Calculated properties

- Sr₂N in R3̄m: rev-vdW-DF2 density 3.63 g/cm^3, signed distance to the hull of all other phases (positive above) -88 meV per atom, density of states at the Fermi energy 0.34 per eV per atom [experimental value: density = 3.547 g/cm³ (X-ray)]
- MnUO4 in Imma: r2SCAN+U+rVV10 density 7.73 g/cm^3, signed distance to the hull of all other phases (positive above) -28 meV per atom [experimental value: density = 7.57 g/cm³ (X-ray density)]
- NaAcTi2O6 in Amm2: rev-vdW-DF2 density 6.09 g/cm^3
- YBO₃ in Cmcm: r2SCAN+U density 4.01 g/cm^3
- α-Cs₃Sb₂Cl₉ in P3̄m1: r2SCAN+rVV10 density 3.55 g/cm^3, signed distance to the hull of all other phases (positive above) -17 meV per atom, E_coh 3.13 eV/atom
- ThPtGe in P6₃mc: r2SCAN density 12.66 g/cm^3, E_coh 6.37 eV/atom, density of states at the Fermi energy 0.22 per eV per atom
- Ca₆Pr₃Cu₂Bi₉ in P3̄: PBE density 6.84 g/cm^3, signed distance to the hull of all other phases (positive above) 75 meV per atom, density of states at the Fermi energy 0.55 per eV per atom
- CaBe₄CN₂ in P4/mmm: r2SCAN+rVV10 density 2.99 g/cm^3, signed distance to the hull of all other phases (positive above) 20 meV per atom, E_coh 5.30 eV/atom
- VWO₄ in P1̄: r2SCAN+U density 7.61 g/cm^3, signed distance to the hull of all other phases (positive above) 35 meV per atom
- cryolite-type Na₃CrF₆: r2SCAN+U density 3.21 g/cm^3, signed distance to the hull of all other phases (positive above) -40 meV per atom
- Na₂ZnS₂ in Ibam: r2SCAN+rVV10 density 2.84 g/cm^3, signed distance to the hull of all other phases (positive above) 13 meV per atom, E_coh 3.19 eV/atom
- Pb₂ZnWO₆ in R3: r2SCAN density 9.69 g/cm^3, signed distance to the hull of all other phases (positive above) 43 meV per atom, E_coh 5.00 eV/atom
- BaPdH₆ in R3̄m: r2SCAN density 4.29 g/cm^3, signed distance to the hull of all other phases (positive above) 77 meV per atom, E_coh 2.79 eV/atom
- LuRh6SbAs3 in P-6m2: PBEsol density 10.88 g/cm^3, density of states at the Fermi energy 0.55 per eV per atom
- K₆Ti₂S₉ in P2: r2SCAN+rVV10 density 2.29 g/cm^3, signed distance to the hull of all other phases (positive above) 49 meV per atom, E_coh 3.90 eV/atom
- ZrSe in P63/mmc, no spin: r2SCAN density 6.94 g/cm^3, E_coh 5.41 eV/atom, density of states at the Fermi energy 0.30 per eV per atom
- CuSi₂P₃ in Cc: r2SCAN density 3.30 g/cm^3, signed distance to the hull of all other phases (positive above) -89 meV per atom, E_coh 4.18 eV/atom
- LiFeCoGe in F4̄3m: r2SCAN density 6.96 g/cm^3, signed distance to the hull of all other phases (positive above) 105 meV per atom, E_coh 3.87 eV/atom, density of states at the Fermi energy 0.16 per eV per atom
- Sc2SbS3I3 in P21/m: r2SCAN+D4 density 4.04 g/cm^3, signed distance to the hull of all other phases (positive above) 53 meV per atom
- K₂ClI in P4/mmm: r2SCAN density 2.578 g/cm^3, mean nearest-neighbor separation 3.382 Å, a 4.786 Å, c-axis length 6.765 Å, mean bond length between the K site and its 6 nearest neighbours 3.384 Å
- PtSnS in P2₁3: PBE density 9.63 g/cm^3, signed distance to the hull of all other phases (positive above) -78 meV per atom, E_coh 4.49 eV/atom [experimental value: PtSnS (orthorhombic): density = 10.06 g/cm³ (X-ray density)]
- AcSbO4 in I41/a: r2SCAN density 7.37 g/cm^3, signed distance to the hull of all other phases (positive above) 67 meV per atom, E_coh 5.43 eV/atom
- MgGeP₂ in P4₁2₁2: r2SCAN density 2.86 g/cm^3, E_coh 3.42 eV/atom [experimental value: MgGeP2 (sphalerite, F-43m): density = 2.92 g/cm³ (298 K, X-ray)]
- ScZrAsTe in P63mc: r2SCAN density 6.23 g/cm^3, E_coh 5.09 eV/atom, density of states at the Fermi energy 0.304 per eV per atom
- BeB₂C₂ in Pbcm: r2SCAN density 2.32 g/cm^3, E_coh 6.40 eV/atom, density of states at the Fermi energy 0.02 per eV per atom
- Ta₄GeAs₃ in P6̄m2: r2SCAN density 12.20 g/cm^3, signed distance to the hull of all other phases (positive above) 100 meV per atom, E_coh 6.00 eV/atom, density of states at the Fermi energy 0.49 per eV per atom
- Zr2I3Br in P21/m: r2SCAN+rVV10 density 5.81 g/cm^3
- YFe₂P₂ in I4/mmm: r2SCAN density 6.27 g/cm^3, signed distance to the hull of all other phases (positive above) 53 meV per atom, E_coh 4.94 eV/atom, density of states at the Fermi energy 0.36 per eV per atom
- wurtzite MnO: r2SCAN density 4.58 g/cm^3, signed distance to the hull of all other phases (positive above) -81 meV per atom, E_coh 4.94 eV/atom [experimental value: MnO (cubic, Fm-3m): cohesive energy = 4.76 eV per atom (atomization enthalpy at 298 K, thermochemical cycle); MnO (manganosite, Fm-3m): density = 5.36 g/cm³]
- NaCa₃Cu₂O₆ in Cm: r2SCAN+rVV10 density 4.20 g/cm^3, signed distance to the hull of all other phases (positive above) 4 meV per atom, E_coh 4.94 eV/atom, density of states at the Fermi energy 0.09 per eV per atom
- Ti₂NbGeC₂ in P6₃/mmc: r2SCAN density 6.24 g/cm^3, signed distance to the hull of all other phases (positive above) -18 meV per atom, E_coh 6.68 eV/atom, density of states at the Fermi energy 0.35 per eV per atom
- scheelite-type PbMoO₄: PBEsol density 6.917 g/cm^3, mean nearest-neighbor separation 1.915 Å, a 5.429 Å, c-axis length 11.96 Å, mean bond length between the Pb site and its 8 nearest neighbours 2.603 Å [experimental value: density = 6.92 g/cm³ (wulfenite, 298 K), a = 5.44, c = 12.11 Å (scheelite, 298 K)]